Q: What does DFT-r2SCAN give for the Si(Zr)-Ge(Zr) associate in monoclinic zirconium oxide (remark: a level of Ge_Zr–Si_Zr may be missing)?
A: The transition level above valence band (+1/0) is 0.23 eV and the transition level above valence band (0/-2) is 3.00 eV.

Task: estimate the DFT-r2SCAN result for PrOs2 (P63/mmc).
Answer: permittivity at 633 nm (ε1) -4.6 and permittivity at 633 nm (ε2) 35